| compound | symmetry | case | method | remark | result | experimental value |
|---|---|---|---|---|---|---|
| Na–O–Si glass (22.6 at.% Na, 55.4 at.% O and 22 at.% Si) | - | - | r2SCAN+rVV10 | a learned potential made the glass | κ_min (Cahill-Pohl, 300 K) 0.92 W/m·K; high-temperature amorphous limit of thermal conductivity (Cahill–Pohl) 1.0 W/m·K; speed of sound (longitudinal) 5.03 km/s; transverse sound speed c_T 2.82 km/s | - |
| orthorhombic boron thiophosphate | P222 | - | r2SCAN+rVV10 | - | hole effective mass along [100] 1.3 m₀; m_h* along b 1.4 m₀; hole effective mass along c 4.4 m₀ | - |
| triclinic Pb4Zr2Ta2O13 | P1 | - | DFT (r2SCAN) | - | ε_inf 5.48; RI 2.34; birefringence Δn 0.040; normal-incidence reflectance below the band gap 0.161; α_el 44.6 Å³ per formula unit; largest ω_LO among the polar modes 863 cm-1 | - |
| orthorhombic indium antimony telluride | Immm | - | Meep, on r2SCAN | - | extinction ratio of the wire grid at 193 nm 14.0 dB; wire-grid transmission for the passed polarisation at 193 nm 27 % | - |
| monoclinic LaCuSe2 | P21/c | electrons as charge carriers | HSE06 with spin–orbit coupling | - | maximum S²σ/τ at 300 K for abs(S) ≥ 100 μV/K 2.9 ×10¹⁰ W/(m K² s); maximum S²σ/τ at 600 K for abs(S) ≥ 100 μV/K 11 ×10¹⁰ W/(m K² s) | - |
| tetragonal NaLiRaSnSe4 | I-4 | - | mTASK | - | calculated bandgap 3.3 eV | - |
| trigonal ZrSn2S3Se3 | P3m1 | under biaxial strain of +1% in the (0001) plane | PET-OMat-S+D3(BJ) (machine-learned potential) | without LO-TO splitting | highest phonon wavenumber at q = 0 (without LO–TO splitting) 315 cm-1 | - |
| cubic Ca3Rh4Ge4 | I-43m | - | DFT (r2SCAN) | - | avg. Bader charge (Ca) 1.42 e; avg. Bader charge (Rh) -0.87 e; avg. Bader charge (Ge) -0.19 e | - |
| tetragonal InGaP2 (100) [zincblende (110)]/orthorhombic MoO3 (100) stack | - | - | r2SCAN+rVV10 | - | work of separation per unit area 0.463 J m-2; minimum interfacial distance 2.29 angstrom; interfacial dipole energy -1.48 eV | - |
| 1L-PtTe2 in contact with NbN (100) | - | - | r2SCAN+rVV10 | - | equilibrium interlayer distance d_eq 2.89 angstrom; work function Φ of the contact 3.19 eV; vacuum level (VL) shift due to the added sheet 1.23 eV | - |
| tetragonal ZrNi9Al2 | P4/mmm | - | DFT (r2SCAN) | - | Zr 4d contribution to N(E_F) in states per eV per Zr atom 0.20; Ni 3d contribution to N(E_F) in states per eV per Ni atom 0.68; Al 3p contribution to N(E_F) in states per eV per Al atom 0.096 | - |
| InAlP2 | P-4m2 | (112) surface, ending in P over InAl, from the bulk band edges | DFT (r2SCAN) | - | surface ionization potential (IP) 5.6 eV | - |
| orthorhombic Zr3Rh | Cmcm | - | DFT (r2SCAN) | - | high-energy cut-off of the phonon spectrum 25 meV | - |
| orthorhombic Ca2In2O5 | Ima2 | - | DFT (r2SCAN) | - | convex hull distance ΔE_hull 101 meV per atom; energy of cohesion 4.95 eV/atom; ρ 5.08 g cm⁻³ | - |
| TiCo6Sn6 | P6/mmm | - | DFT (r2SCAN) | - | Ti 3d contribution to N(E_F) in states per eV per Ti atom 0.49; Co 3d contribution to N(E_F) in states per eV per Co atom 0.66; Sn 5s contribution to N(E_F) in states per eV per Sn atom 0.010; Sn 5p contribution to N(E_F) in states per eV per Sn atom 0.083 | - |
| Hf2V3Pt | R-3m | +0.75% uniaxial strain along [0001] | DFT (r2SCAN) | without LO-TO splitting | highest phonon wavenumber at q = 0 (without LO–TO splitting) 325 cm-1 | - |
| rhombohedral PdIrF6 | R-3 | - | DFT (r2SCAN) | - | B/G 1.92; longitudinal speed of sound 3.17 km/s; sound velocity v_T (shear mode) 1.76 km/s; average sound speed v_avg 1.96 km/s; Debye temp. 247 K; minimum lattice thermal conductivity 0.67 W/m·K | - |
| Cmc21 Bi2GeO5(100) on F-43m ZnSe(110) | - | - | r2SCAN+rVV10 with HSE06 band edges | - | valence band offset (Bi2GeO5 relative to ZnSe) -1.91 eV; conduction band offset (Bi2GeO5 relative to ZnSe) -0.715 eV | - |
| AgCuVO4 | Pnma | at 300 K | DFT (r2SCAN) | - | 50% quantile of the κ_L-weighted phonon frequency distribution 47 cm-1; 90% quantile of the κ_L-weighted phonon frequency distribution 251 cm-1 | - |
| AgMg2AlTe4 | I-42m | - | r2SCAN+rVV10 | - | hole eff. mass (ab plane) 1.0 m₀; hole effective mass along c 0.84 m₀ | - |
| orthorhombic MgVO3 | Cmcm | - | r2SCAN+U shifted to the HSE06 gap | - | direct absorption onset at α = 1 μm⁻¹ 4.35 eV; calculated energy difference ΔE (absorption onset minus band gap) 0.14 eV; direct absorption onset at α = 10 μm⁻¹ 4.53 eV; direct-transition absorption coefficient α(589 nm) 0.00 per μm; ideal solar cell efficiency η (thickness L = 0.5 μm, direct absorption) 0.0 % | - |
| cubic thallium monochloride | Fm-3m | - | evGW0@r2SCAN | - | calculated minimum vertical band gap 4.146 eV | TlCl (Pm-3m): smallest direct gap = 3.42 eV |
| tetragonal La4Al2O | I4/mmm | +2.4% [110]/[001] shear strain | hybrid DFT (HSE06) | - | near-Fermi-level density of states (DOS, window half-width ≈ 0.2 eV) 0.513 states/eV per atom; strain energy 0.936 meV per atom; τ_shear 0.411 GPa | - |
| orthorhombic Ba2PtO4 | Cmmm | - | DFT (PBEsol) | - | Hill shear modulus 34.21 GPa; VRH Young's modulus 91.12 GPa; Voigt-Reuss-Hill Poisson ratio ν_VRH 0.332; speed of sound (longitudinal, polycrystalline) 4.523 km/s; polycrystalline transverse sound velocity 2.270 km/s | - |
| orthorhombic NiVTe2 | Pmna | double counting: fixed, bands: pbesol, kelvin: 600 | PBEsol+DMFT at 600 K with a fixed double counting, paramagnetic | - | band gap of the paramagnetic state from DMFT 0.0 eV; effective mass enhancement from dynamical mean-field theory 1.46; electronic specific heat coefficient γ per formula unit from dynamical mean-field theory 9.1 mJ/(mol K²); largest long-lived local moment along one axis in paramagnetic DMFT 0.55 Bohr magnetons; maximum instantaneous local moment along a single axis (DMFT) 2.01 Bohr magnetons | - |
| monoclinic Mg3In2F8 | C2/m | mobile holes (h⁺) | HSE06 with spin–orbit coupling | - | thermoelectric power (TEP) at 600 K with doping of 1e+18 per cubic centimetre 658 μV/K; thermoelectric power (TEP) at 600 K with doping of 1e+19 per cubic centimetre 460 μV/K; thermoelectric power (TEP) at 600 K with doping of 1e+20 per cubic centimetre 264 μV/K; thermoelectric power (TEP) at 600 K with doping of 1e+21 per cubic centimetre 88 μV/K | - |
| orthorhombic antiperovskite Ca3SiO | Pnma | - | HSE06 with spin-orbit coupling | - | minimum direct gap minus fundamental gap from HSE06 with spin-orbit coupling 0.00 eV; SOC-induced band gap narrowing (HSE06) 0.01 eV | - |
| trigonal K3H2F | P-3m1 | - | DFT (r2SCAN) | - | average ε_∞ 2.353; static refractive index n(0) averaged over directions 1.534; n_e − n_o -0.012 | - |
| YbCuPb | P63/mmc | - | DFT (r2SCAN) | - | real part of the dielectric function at 633 nm -1.4; imaginary part of the relative permittivity at 633 nm 19 | - |
| monoclinic Na2HOCl | P21/m | - | DFT (r2SCAN) | - | softest optical mode frequency at q = 0 (negative if unstable) 72.97 cm-1; average ε_∞ 2.345; static refractive index n(0) averaged over directions 1.531 | - |
| Cd2STe | Pmn21 | - | r2SCAN+rVV10 | - | average volume per atom 29 Å3/atom | - |
| trigonal PbAs2O6 | P-31m | substitutional fluorine on the oxygen site | hybrid DFT (HSE06) | - | transition level ε(1-/1+) measured from the VBM 2.84 eV; transition level ε(1-/1+) measured down from the CBM 1.02 eV | - |